First-principles data

formula & symmetry & method & result & experiment \\
\hline
hexagonal ScBeSi & P63/mmc & phonons alone in PBEsol, at 300 K & electron mean free path at 300 K 7.5 nm & - \\
FeB-type ZrGe & - & phonons alone in r2SCAN, at 300 K & electron mean free path at 300 K 17.6 nm; intrinsic (phonon-limited) resistivity ρ at 300 K 26.78 μΩ-cm & resistivity = 61.8 μΩ cm (298 K) \\
orthorhombic Sc2CuSe & Cmcm & phonons alone in r2SCAN, at 300 K & electron mean free path at 300 K 4.5 nm; intrinsic (phonon-limited) resistivity ρ at 300 K 44.99 μΩ-cm & - \\